- Ag2HgGeS4 (space group I-42m, tetragonal), holes: HSE06 + SOC Seebeck coefficient at 900 K and a carrier concentration of 1e+18 cm⁻³ 760 μV K⁻¹, Seebeck coefficient at 900 K and a carrier concentration of 1e+19 cm⁻³ 570 μV K⁻¹, Seebeck coefficient at 900 K and a carrier concentration of 1e+20 cm⁻³ 373 μV K⁻¹, Seebeck coefficient at 900 K and a carrier concentration of 1e+21 cm⁻³ 188 μV K⁻¹
- RuRhGa2 (space group Fm-3m, cubic): r2SCAN bulk modulus B_0 222 GPa
- 10H-SiC (space group P3m1, trigonal), Li at an interstitial site, in the growth environment that most promotes this defect: r2SCAN with HSE06 band edges formation energy (E_F = E_g/2) 1.32 eV
- V2O3F (space group Imma, orthorhombic): r2SCAN+U principal component of the electric field gradient at the fluorine site -8.67 ×10²¹ V/m², quadrupole asymmetry parameter for fluorine 0.41
- Hf2As (space group P-62m), (10-10) surface, 6.2 Å film: HSE12 (remark: doubtful: it includes the strain energy of another functional's geometry) specific surface energy 1.55 J m-2
- 4Ha-NbSe2 (0001) surface, Se termination above Nb, Se, Se, Nb, Se and Se: r2SCAN+rVV10 avg. surface energy γ_s 0.19 J m-2, cleavage energy 23.9 meV/Å^2, average of the principal surface stresses (mean of both faces, tension positive) 0.1 N/m
- Li4TaNb3O12 (space group R3, rhombohedral), holes: HSE06 + SOC Seebeck coefficient at 900 K and a carrier concentration of 1e+18 cm⁻³ 887 μV K⁻¹, Seebeck coefficient at 900 K and a carrier concentration of 1e+19 cm⁻³ 689 μV K⁻¹, Seebeck coefficient at 900 K and a carrier concentration of 1e+20 cm⁻³ 491 μV K⁻¹, Seebeck coefficient at 900 K and a carrier concentration of 1e+21 cm⁻³ 295 μV K⁻¹
- SrCaGaGeN (space group P21/m, monoclinic): HSE06 + SOC intrinsic thermopower at 300 K with a scattering rate proportional to the density of states 791 μV K⁻¹, intrinsic thermopower at 600 K with a scattering rate proportional to the density of states 415 μV K⁻¹, intrinsic thermopower at 900 K with a scattering rate proportional to the density of states 294 μV K⁻¹
- BS2F3 (space group C2/c, monoclinic): r2SCAN+rVV10 shifted to the HSE06 gap refractive index at 589 nm nearly parallel to a* 1.60, refractive index for 589 nm light polarised parallel to the b-axis 1.70, n (λ = 589 nm, E at 5° to c) 2.31
- SrCo2Ga (space group P63/mmc): r2SCAN unscreened free-electron (Drude) plasma energy 4.43 eV, minimum Drude plasma frequency over polarization directions 0.76 eV, position of the lowest plasmon resonance 5.82 eV, Q_LSP (−ε′/ε″) at 633 nm 0.20, solar absorptance α_s (opaque) 45 %, T_vis of a 10 nm film 36 %
- TiNb2Ge (space group Cmcm, orthorhombic): r2SCAN bulk modulus B_0 156 GPa
- Y4N2S3 (space group C2/c, monoclinic): r2SCAN calculated smallest direct gap 1.98 eV
- Sc2RuCu (space group P4/mmm, tetragonal): r2SCAN ε_2^inter(3 eV) 12, ε_2^inter(5 eV) 9.0
- Fe4Ni5Pt4 (space group I4/m, tetragonal): r2SCAN net magnetization 1.38 μ_B/atom
- MgNiO2 (space group Pmmm, orthorhombic): r2SCAN (remark: doubtful) hole conductivity effective mass (directional harmonic mean) 1.526 m₀
- Bi2MnTe4 (space group R-3m, rhombohedral): r2SCAN + SOC Bi orbital moment for magnetization along the c axis -0.002 Bohr magnetons, Mn orbital moment for magnetization along the c axis 0.019 Bohr magnetons, bismuth orbital moment m_orb for S ∥ a -0.001 Bohr magnetons, manganese orbital moment m_orb for S ∥ a 0.016 Bohr magnetons